Calculated properties

| Compound | Symmetry | Method | Remark | Result |
|---|---|---|---|---|
| Cs2MgMnH6 | P-3m1 | DFT (r2SCAN) | - | unit cell volume 170.7 Å³; number of atoms in the cell 10 |
| B35 CoSn | - | DFT (r2SCAN) | - | unit cell volume (Z = 3) 99.96 Å³; volume per atom 16.66 Å³ |
| RaAg2SiS4 | I222 | PET-MAD-S 1.6 (machine-learned potential) | doubtful: it relaxed to a cell whose proportions differ from the given one's by over 8% | unit cell volume 387.7 Å³; number of atoms in the cell 16; volume per atom 24.23 Å³ |
| Cr8Ru | I4/mmm | DFT (r2SCAN) | - | unit cell volume (Z = 2) 233.8 Å³; volume per atom 12.99 Å³ |
| ZnSe | Pmmn | hybrid DFT (HSE06) | - | unit cell volume 302.4 Å³; number of formula units Z 6 |
| ZnTe | R-3m | PBEsol+D3(BJ) | - | unit cell volume (hexagonal axes) 299.8 Å³; number of formula units Z 6 |
| SiTe2 | Ibam | r2SCAN+rVV10 | - | unit cell volume (Z = 4) 414.7 Å³ |
| CuZn3 | P63/mmc | DFT (PBE) | - | unit cell volume 110.7 Å³; number of atoms in the cell 8 |
| GaSc3N4 | I4/mmm | PET-OMat-S (machine-learned potential) | - | unit cell volume (32 atoms) 358.7 Å³; volume per atom 11.21 Å³ |
| SrIr2Ga3 | P6/mmm | DFT (r2SCAN) | - | unit cell volume 110.1 Å³; number of atoms in the cell 6 |
| ScZr3Al2 | P-4m2 | AM05 | - | unit cell volume (Z = 1) 125.1 Å³ |
| Mo5CrN6 | C2/m | r2SCAN+rVV10 | - | unit cell volume (24 atoms) 235.9 Å³ |
| Y3CBi | P4/mbm | PET-OMAD-S (machine-learned potential) | doubtful | unit cell volume (Z = 2) 229.4 Å³ |
| PtSn2 | P31m | DFT (PBE) | - | unit cell volume 210.3 Å³; number of formula units Z 3 |
| Mg3HgS2Se2 | Pmm2 | mBEEF | - | unit cell volume 201.0 Å³; number of atoms in the cell 8; volume per atom 25.12 Å³ |
| TiTa2NbC4 | P2/m | DFT (r2SCAN) | - | unit cell volume (8 atoms) 87.63 Å³; volume per atom 10.95 Å³ |
| La8Ir4Pd | I4/mcm | DFT (r2SCAN) | - | unit cell volume (52 atoms) 1407 Å³ |
| LaBiPb2 | P4/mmm | DFT (PBEsol) | - | unit cell volume (Z = 1) 118.1 Å³ |
| Ti2Ta2Co5Ni | P4mm | PET-OMat-S (machine-learned potential) | - | unit cell volume 132.6 Å³; number of formula units Z 1 |
| NiSi | Pmmn | DFT (PBEsol) | - | unit cell volume 45.23 Å³; number of formula units Z 2 |
| ThGe2 | I41/amd | PET-MAD-S 1.6 (machine-learned potential) | - | unit cell volume (Z = 4) 269.9 Å³; volume per atom 22.49 Å³ |
| Pd3P2S8 | P-3m1 | r2SCAN+rVV10 | - | unit cell volume 296.5 Å³; number of formula units Z 1 |
| CsScMoWO8 | P3m1 | MACE-MPA-0 (machine-learned potential) | - | unit cell volume 260.2 Å³; number of atoms in the cell 12 |
| MnFePt2 | I-4m2 | DFT (PBEsol) | - | unit cell volume (Z = 2) 109.0 Å³ |
| β′-AgZn | - | DFT (PBEsol) | - | unit cell volume 30.25 Å³; number of atoms in the cell 2 |
| Rb4KH5 | R-3m | DFT (PBEsol) | - | unit cell volume (hexagonal axes, 30 atoms) 755.7 Å³ |
| Sc5GaAs6 | P4/mmm | PET-OMAD-S (machine-learned potential) | - | unit cell volume (12 atoms) 238.3 Å³; volume per atom 19.86 Å³ |
| Ba2IrO4 | I4/mmm | DFT (r2SCAN) | - | unit cell volume 214.7 Å³; number of formula units Z 2; volume per atom 15.34 Å³ |
| LaEr2In3 | P4/mmm | PET-OMat-S (machine-learned potential) | - | unit cell volume (6 atoms) 165.4 Å³ |
| KRbLaYTeS3 | Pm | DFT (PBEsol) | - | unit cell volume (8 atoms) 238.8 Å³ |
| SrNiSi3 | Fmm2 | MACE-MPA-0 (machine-learned potential) | - | unit cell volume (Z = 4) 349.1 Å³; volume per atom 17.45 Å³ |
| LiZnCl3 | Cmc21 | CHGNet 0.3.0+D3(BJ) (machine-learned potential) | - | unit cell volume 435.4 Å³; number of formula units Z 4 |